Calculated properties

Formula & Symmetry & Functional & Result \\
\hline
CaZr5C3 & P-3, No. 147 & r2SCAN & unit cell volume (Z = 8) 1424 Å³; volume per atom 19.78 Å³ \\
Cd2HgZn2Te5 & R3m, No. 160 & r2SCAN & unit cell volume (hexagonal axes) 977.5 Å³; number of formula units Z 3 \\
Rb3NaNp2Se6 & C2/m, No. 12 & r2SCAN+rVV10 & unit cell volume 743.8 Å³; number of formula units Z 2 \\
Y2MgSe4 & C2/m, No. 12 & r2SCAN+rVV10 & unit cell volume (Z = 2) 366.5 Å³ \\
ScIn2GaN4 & Cmmm, No. 65 & HSE06 & unit cell volume 184.1 Å³; number of atoms in the cell 16 \\
CaPdO3 & P6_322, No. 182 & PBEsol & unit cell volume 133.5 Å³; number of formula units Z 2 \\
AlB3NAs3 & Pm, No. 6 & HSE06 & unit cell volume 110.8 Å³; number of formula units Z 1; volume per atom 13.85 Å³ \\
C19H12Cl2N2O4 & P-1 & r2SCAN+rVV10 & unit cell volume (Z = 2) 839.3 Å³ \\